First-principles data

r²SCAN predicts that orthorhombic As1 Bi1 Ca2 O6 in Cmc21 (T = 300 K) has a median mean free path of heat-carrying phonons of 18 nm, a median vg of heat-carrying phonons of 2.4 km/s and a median relaxation time of heat-carrying phonons of 7.9 ps. PBEsol+SOC predicts that NbTaAl6 in P4/mmm (remark: doubtful: the average over energy may be far from the value at the Fermi level itself, and can even change the other way) has a N(E) within ~0.2 eV of EF of 0.143 states/eV per atom. r²SCAN gives rhombohedral Pt1 Ru3 Sc4 in R-3m a shear modulus of elasticity of 69.0 GPa, a tensile modulus of 180 GPa, a Poisson's ratio (μ) of 0.31, a crystallographic density Dx of 8.53 g/cm3, an inverse volume compressibility of 155 GPa and an A^U of 0.18. AM05 gives Heusler Ni2HfAl a volume of 13.6 Å3/atom. r²SCAN predicts that trigonal Au2 Ba1 Ga2 Sr1 in P-3m1 has a C11 of 86.6 GPa, a C12 of 56.2 GPa, a C13 of 38.5 GPa, a C33 of 47.8 GPa, a C44 of 17.3 GPa and a C14 of 0.6 GPa. r²SCAN predicts that orthorhombic O8 Pb1 Se2 U1 in Pmc21 has a hole effective mass along the a axis of 3.2 m_0, a mh* along c of 3.4 m_0 and a hole effective mass along the b axis of 31 m_0. optB88-vdW gives tetragonal Sc3 Ti3 W2 Zn4 in I4/mmm (remark: doubtful: it includes the strain energy of another functional's geometry) a ΔHf of -0.14 eV atom⁻¹. r²SCAN gives SrCu4SbP2 in P4/mmm a lightness (L*) of 66, an a* value of 7, a CIE 1976 b* coordinate of 2 and a C* (CIELAB color) of 7.